Computed values

[r²SCAN] Ti2Fe21B6 (Fm-3m): N_3d(EF) of Ti in states/(eV·Ti atom) = 0.47, N_3d(EF) of Fe in states/(eV·Fe atom) = 0.66, N_2p(EF) of B in states/(eV·B atom) = 0.21
[r²SCAN] NaCl-type tin monoarsenide: N_5s(EF) of Sn in states/(eV·Sn atom) = 0.13, N_5p(EF) of Sn in states/(eV·Sn atom) = 0.19, N_4s(EF) of As in states/(eV·As atom) = 0.024, N_4p(EF) of As in states/(eV·As atom) = 0.25
[r²SCAN] Ge5Se6 (C2/m): N_4s(EF) of Ge in states/(eV·Ge atom) = 0.21, N_4p(EF) of Ge in states/(eV·Ge atom) = 0.097, N_4p(EF) of Se in states/(eV·Se atom) = 0.42
[r²SCAN] CoMg2La (Cmcm): N_5d(EF) of La in states/(eV·La atom) = 0.67, N_4f(EF) of La in states/(eV·La atom) = 0.098, N_3d(EF) of Co in states/(eV·Co atom) = 0.57
[r²SCAN] Mn6CaGe6 (P6/mmm): N_3d(EF) of Ca in states/(eV·Ca atom) = 0.36, N_3d(EF) of Mn in states/(eV·Mn atom) = 0.61, N_4s(EF) of Ge in states/(eV·Ge atom) = 0.010, N_4p(EF) of Ge in states/(eV·Ge atom) = 0.11
[r²SCAN] AuCaSi2 (P21/m): N_3d(EF) of Ca in states/(eV·Ca atom) = 0.25, N_5d(EF) of Au in states/(eV·Au atom) = 0.065, N_3p(EF) of Si in states/(eV·Si atom) = 0.21
[r²SCAN] AgTmGe (P-62m): N_5d(EF) of Tm in states/(eV·Tm atom) = 0.19, N_4d(EF) of Ag in states/(eV·Ag atom) = 0.015, N_4s(EF) of Ge in states/(eV·Ge atom) = 0.002, N_4p(EF) of Ge in states/(eV·Ge atom) = 0.067
[r²SCAN] Zn2AgSr2 (C2/m): N_4d(EF) of Sr in states/(eV·Sr atom) = 0.77, N_4d(EF) of Ag in states/(eV·Ag atom) = 0.030, N_3d(EF) of Zn in states/(eV·Zn atom) = 0.005
[r²SCAN] SnLa4CSb (Cmcm): N_5p(EF) of Sb in states/(eV·Sb atom) = 0.061
[r²SCAN] YPd2Bi (Pmmn): N_4d(EF) of Y in states/(eV·Y atom) = 0.30, N_4d(EF) of Pd in states/(eV·Pd atom) = 0.078, N_6s(EF) of Bi in states/(eV·Bi atom) = 0.023, N_6p(EF) of Bi in states/(eV·Bi atom) = 0.10
[r²SCAN] Hf4AlN3 (P63/mmc): N_3p(EF) of Al in states/(eV·Al atom) = 0.14, N_5d(EF) of Hf in states/(eV·Hf atom) = 0.35, N_2p(EF) of N in states/(eV·N atom) = 0.071
[r²SCAN] RhNi3Ca2Si4 (P-4m2): N_3d(EF) of Ca in states/(eV·Ca atom) = 0.32, N_3d(EF) of Ni in states/(eV·Ni atom) = 0.35, N_4d(EF) of Rh in states/(eV·Rh atom) = 0.35, N_3p(EF) of Si in states/(eV·Si atom) = 0.33
[r²SCAN] GaIn2Ti9 (P4/mmm): N_3d(EF) of Ti in states/(eV·Ti atom) = 0.69, N_5s(EF) of In in states/(eV·In atom) = 0.018, N_5p(EF) of In in states/(eV·In atom) = 0.23, N_4s(EF) of Ga in states/(eV·Ga atom) = 0.014, N_4p(EF) of Ga in states/(eV·Ga atom) = 0.19
[r²SCAN] PtNi4Y2Ge3 (P-4m2): N_4d(EF) of Y in states/(eV·Y atom) = 0.60, N_3d(EF) of Ni in states/(eV·Ni atom) = 0.72, N_5d(EF) of Pt in states/(eV·Pt atom) = 0.50, N_4s(EF) of Ge in states/(eV·Ge atom) = 0.044, N_4p(EF) of Ge in states/(eV·Ge atom) = 0.45
[r²SCAN] La6Co3Zn (P21/m): N_5d(EF) of La in states/(eV·La atom) = 0.76, N_4f(EF) of La in states/(eV·La atom) = 0.073, N_3d(EF) of Co in states/(eV·Co atom) = 0.36, N_3d(EF) of Zn in states/(eV·Zn atom) = 0.009
[r²SCAN+rVV10] Os2Ca2I (P63/mmc): N_3d(EF) of Ca in states/(eV·Ca atom) = 0.11, N_5d(EF) of Os in states/(eV·Os atom) = 0.34, N_5p(EF) of I in states/(eV·I atom) = 0.005
[r²SCAN] AlZn2CuY4 (R-3m): N_4d(EF) of Y in states/(eV·Y atom) = 1.00, N_3d(EF) of Cu in states/(eV·Cu atom) = 0.14, N_3d(EF) of Zn in states/(eV·Zn atom) = 0.017, N_3p(EF) of Al in states/(eV·Al atom) = 0.39
[r²SCAN] HfZn5 (P-62m): N_5d(EF) of Hf in states/(eV·Hf atom) = 1.33, N_3d(EF) of Zn in states/(eV·Zn atom) = 0.010
[r²SCAN] AgPd2Ca6 (Immm): N_3d(EF) of Ca in states/(eV·Ca atom) = 0.48, N_4d(EF) of Pd in states/(eV·Pd atom) = 0.097, N_4d(EF) of Ag in states/(eV·Ag atom) = 0.036
[r²SCAN] NiFeY2Si4 (Amm2): N_4d(EF) of Y in states/(eV·Y atom) = 0.51, N_3d(EF) of Fe in states/(eV·Fe atom) = 0.85, N_3d(EF) of Ni in states/(eV·Ni atom) = 0.32, N_3p(EF) of Si in states/(eV·Si atom) = 0.19
[r²SCAN] LaAgIn3 (C2/m): N_5d(EF) of La in states/(eV·La atom) = 0.68, N_4f(EF) of La in states/(eV·La atom) = 0.094, N_4d(EF) of Ag in states/(eV·Ag atom) = 0.044, N_5s(EF) of In in states/(eV·In atom) = 0.052, N_5p(EF) of In in states/(eV·In atom) = 0.29
[r²SCAN] Ir2RhNi8 (C2/m): N_3d(EF) of Ni in states/(eV·Ni atom) = 1.04, N_4d(EF) of Rh in states/(eV·Rh atom) = 0.83, N_5d(EF) of Ir in states/(eV·Ir atom) = 0.76
[r²SCAN] NiMoP8 (P-31c): N_4d(EF) of Mo in states/(eV·Mo atom) = 0.32, N_3d(EF) of Ni in states/(eV·Ni atom) = 0.14, N_3p(EF) of P in states/(eV·P atom) = 0.091
[r²SCAN] Ta3TiCa4N8 (R-3m): N_3d(EF) of Ca in states/(eV·Ca atom) = 0.17, N_3d(EF) of Ti in states/(eV·Ti atom) = 1.02, N_5d(EF) of Ta in states/(eV·Ta atom) = 0.65, N_2p(EF) of N in states/(eV·N atom) = 0.11